DFT results

When TaZrTi2N4 [C2/m] is calculated with r²SCAN, the unit cell volume (Z = 2) is 166.8 Å³. When CsPtOsO6 [Imma] is calculated with r²SCAN, the unit-cell volume is 520.9 Å³ and the number of formula units Z is 4. We ran SevenNet-0 (machine-learned potential) on monoclinic V2Ni [C2/m] and found that its unit cell volume is 76.51 Å³ and its number of atoms in the cell is 6. We ran r²SCAN on orthorhombic Ni3GeSbAs [Cmcm] and found that its unit cell volume is 717.1 Å³ and its number of atoms in the cell is 48.